Calculated properties

r²SCAN run on MgHf₄Rh₅ intermetallic in No. 123 finished: electronic density of states N(EF) with SO coupling = 0.62 per eV per atom, cohesive energy Ec including the spin-orbit interaction = 6.10 eV/atom
r²SCAN run on Mg₁₅Sn intermetallic in No. 187 finished: electronic density of states N(EF) with SO coupling = 0.40 per eV per atom
r²SCAN run on Ca₂Cu₅Au₅ intermetallic in No. 47 finished: electronic density of states N(EF) with SO coupling = 0.35 per eV per atom
r²SCAN run on yttrium iridium sulfide (Y₇Ir₂S₂) in No. 44 finished: electronic density of states N(EF) with SO coupling = 0.51 per eV per atom, cohesive energy Ec including the spin-orbit interaction = 5.49 eV/atom
r²SCAN run on FeHf8Te6 in Pmmn finished: electronic density of states N(EF) with SO coupling = 0.50 per eV per atom
r2SCAN+rVV10 run on silver rhodium telluride (AgRhTe₄) in No. 10 finished: electronic density of states N(EF) with SO coupling = 0.36 per eV per atom
r²SCAN run on CaAg₂Sn intermetallic in No. 59 finished: electronic density of states N(EF) with SO coupling = 0.23 per eV per atom
r2SCAN+rVV10 run on SrAgBi intermetallic in No. 62 finished: electronic density of states N(EF) with SO coupling = 0.05 per eV per atom
r²SCAN run on YMgRhIr in F-43m finished: electronic density of states N(EF) with SO coupling = 0.47 per eV per atom, cohesive energy Ec including the spin-orbit interaction = 4.98 eV/atom
r²SCAN run on Ca3Pd6PtB2 in R-3m finished: electronic density of states N(EF) with SO coupling = 0.17 per eV per atom
r²SCAN run on MgNiPt₆ intermetallic in No. 123 finished: electronic density of states N(EF) with SO coupling = 0.93 per eV per atom, cohesive energy Ec including the spin-orbit interaction = 4.98 eV/atom
r2SCAN+rVV10 run on KCuZrTe2Se in Cmcm finished: electronic density of states N(EF) with SO coupling = 0.03 per eV per atom
r²SCAN run on CaIrGe in P4/nmm finished: electronic density of states N(EF) with SO coupling = 0.54 per eV per atom
r²SCAN run on tantalum vanadium carbide (TaV₅C₄) in No. 12 finished: electronic density of states N(EF) with SO coupling = 0.51 per eV per atom, cohesive energy Ec including the spin-orbit interaction = 6.64 eV/atom
r²SCAN run on Ta₄VMo₅ intermetallic in No. 123 finished: electronic density of states N(EF) with SO coupling = 0.62 per eV per atom
r²SCAN run on Nb₄Pd₄Pt₃ intermetallic in No. 12 finished: electronic density of states N(EF) with SO coupling = 0.56 per eV per atom
r²SCAN run on IrSi₄P₄ in No. 1 finished: electronic density of states N(EF) with SO coupling = 0.37 per eV per atom, cohesive energy Ec including the spin-orbit interaction = 4.63 eV/atom
r²SCAN run on TaRuPt2 in I4/mmm finished: electronic density of states N(EF) with SO coupling = 0.48 per eV per atom, cohesive energy Ec including the spin-orbit interaction = 6.55 eV/atom
r²SCAN run on Mo₂Co₃Ir₃ intermetallic in No. 187 finished: electronic density of states N(EF) with SO coupling = 0.43 per eV per atom
r²SCAN run on Au₈Zn₃Al₂ intermetallic in No. 65 finished: electronic density of states N(EF) with SO coupling = 0.31 per eV per atom
r²SCAN run on V₂W₇ intermetallic in No. 164 finished: electronic density of states N(EF) with SO coupling = 0.37 per eV per atom, cohesive energy Ec including the spin-orbit interaction = 7.02 eV/atom
r²SCAN run on scandium hafnium bismuth antimonide (Sc₂Hf₂BiSb) in No. 107 finished: electronic density of states N(EF) with SO coupling = 0.93 per eV per atom
r²SCAN run on Ca₂Au₇ intermetallic in No. 63 finished: electronic density of states N(EF) with SO coupling = 0.31 per eV per atom
r²SCAN run on Sc₅Mg₂Ir₂In intermetallic in No. 127 finished: electronic density of states N(EF) with SO coupling = 0.72 per eV per atom
r²SCAN run on YMgPtCu intermetallic in No. 216 finished: electronic density of states N(EF) with SO coupling = 0.54 per eV per atom, cohesive energy Ec including the spin-orbit interaction = 4.34 eV/atom
r2SCAN+rVV10 run on SrCa₃Pt intermetallic in No. 31 finished: electronic density of states N(EF) with SO coupling = 0.61 per eV per atom
r²SCAN run on strontium nickel gold arsenide (Sr₂NiAuAs₂) in No. 187 finished: electronic density of states N(EF) with SO coupling = 0.40 per eV per atom
r²SCAN run on BaPd₃Pt₂ intermetallic in No. 191 finished: electronic density of states N(EF) with SO coupling = 0.83 per eV per atom
r2SCAN+rVV10 run on thallium plutonium tin selenide (Tl₂PuSnSe₄) in No. 10 finished: electronic density of states N(EF) with SO coupling = 0.47 per eV per atom
r²SCAN run on TiRuPt intermetallic in No. 8 finished: electronic density of states N(EF) with SO coupling = 0.57 per eV per atom, cohesive energy Ec including the spin-orbit interaction = 6.02 eV/atom
r²SCAN run on tungsten nickel phosphide (W₂NiP₃) in No. 12 finished: electronic density of states N(EF) with SO coupling = 0.37 per eV per atom, cohesive energy Ec including the spin-orbit interaction = 5.40 eV/atom
r²SCAN run on TiW₇ intermetallic in No. 123 finished: electronic density of states N(EF) with SO coupling = 0.33 per eV per atom, cohesive energy Ec including the spin-orbit interaction = 7.29 eV/atom